Calculated properties

Task: estimate the DFT-r2SCAN result for KZn4(BO3)3 [P2/c].
Answer: volume of the conventional unit cell 431.1 Å³ and number of formula units Z 2